DFT results

Crystal & Space group & Case & Functional & Static k value \\
\hline
γ-AlO$_2$H & Cmc2$_1$ & - & r2SCAN and r2SCAN+rVV10 & 7.2 \\
Ga$_4$As$_3$P & P$\bar{4}$3m & - & r²SCAN & 12.9 \\
Ba$_3$P$_{14}$ & P2$_1$/c & - & r²SCAN & 12.4 \\
CaLiBN$_2$ & I$\bar{4}$m2 & - & GGA-PBEsol & 11.0 \\
Li3As & Immm & - & GGA-PBEsol & 20.3 \\
OsTaLiGe & F$\bar{4}$3m & constrained to the LiTaOsSi lattice & GGA-PBEsol & 34.8 \\
AlInN$_2$ & I$\bar{4}$2d & - & r²SCAN & 10.2 \\
NiSbF$_5$ & P$\bar{1}$ & - & r2SCAN+U and HSE06 & 11.2 \\